Simulation summary

Within r²SCAN, SnTh₅Si₂ (No. 140) is found to have an E_form of -0.58 eV atom⁻¹.

Within r²SCAN, SnPt₅P (No. 123) is found to have an average net Bader charge per Pt atom of -0.31 e, an average net Bader charge per Sn atom of 1.20 e and an average net Bader charge per P atom of 0.35 e.

CaGaAl (P4/nmm) was studied in r²SCAN, where its unscreened plasma frequency equals 3.20 eV, its Fermi velocity v_F (rms) equals 5.63 ×10⁵ m/s, its bulk resistivity × electron mean free path equals 29.4 ×10⁻¹⁶ Ω m², its ω_p,min equals 1.33 eV, its maximum plasma frequency equals 3.80 eV and its resistivity–mean free path product along the best axis equals 21.6 ×10⁻¹⁶ Ω m².

Within r²SCAN and r²SCAN+rVV10, Bi3SbS6 (P21/m) is found to have a highest polar longitudinal optical phonon frequency of 312 cm^-1.

Ag₂BeGeTe₄ (No. 121) was studied in r²SCAN+rVV10, where its density of electronic states g(E) within roughly 0.2 eV on either side of the Fermi level equals 0.168 states/eV per atom.

Within GGA-PBEsol, SrCaCl2Br2 (P-1) is found to have an isotropic shear modulus μ (Hill approximation) of 11.08 GPa, a Young's modulus (Voigt–Reuss–Hill average) of 28.77 GPa, a highest Gamma-point phonon wavenumber of the calculated cell of 220.5 cm^-1, a mixing energy relative to SrClBr and CaClBr in the P21/m structure of 3.610 meV atom⁻¹, a VRH Poisson's ratio of 0.299 and a polycrystalline longitudinal sound velocity of 3.390 km s⁻¹.

Within r²SCAN+SOC, electrons in Sr2ZnWO6 (I4/m) is found to have a Seebeck coefficient α for a doping density of 1e+18/cm³ at 300 K of -697 μV/K, a Seebeck coefficient α for a doping density of 1e+19/cm³ at 300 K of -499 μV/K, a Seebeck coefficient α for a doping density of 1e+20/cm³ at 300 K of -305 μV/K and a Seebeck coefficient α for a doping density of 1e+21/cm³ at 300 K of -137 μV/K.

Within r²SCAN+rVV10 with HSE06 band edges, the phase III KNO₃(11-20)/tetragonal Ga₂AsP(100) [zincblende (110)] interface is found to have a valence band offset ΔE_v (positive if lower in the substrate) of -3.66 eV and a conduction band offset ΔE_c (positive if lower in the substrate) of -0.366 eV.

AgSr₂Sb (No. 225) was studied in r²SCAN+rVV10, where its formation energy relative to the convex hull equals 85 meV atom⁻¹, its E_coh equals 3.26 eV atom⁻¹, its density equals 5.49 g cm⁻³ and its formation enthalpy with spin-orbit coupling equals -0.801 eV atom⁻¹.

A (100)-oriented surface of barium metatantalate (BaTa₂O₆) (No. 51) (half a plane of BaO termination above O, from the bulk band edges) was studied in HSE, where its surface EA equals 2.38 eV.

sulvanite-type copper vanadium selenide was studied in r²SCAN, where its Froehlich coupling parameter of the electron polaron equals 0.206, its stabilisation energy of the electron polaron equals 5.1 meV, its electron polaron mass equals 1.7 m0, its Fröhlich polaron coupling constant for holes equals 0.133, its hole-polaron binding energy E_b equals 3.3 meV and its effective mass of the hole polaron equals 0.74 m0.

The random-alloy phase of Cd₀.₇₅Fe₀.₂₅Se (No. 186) was studied in r²SCAN+rVV10, where its enthalpy of mixing equals 13.6 meV atom⁻¹, its enthalpic interaction parameter equals 0.145 eV per shared site and its density equals 5.49 g cm⁻³.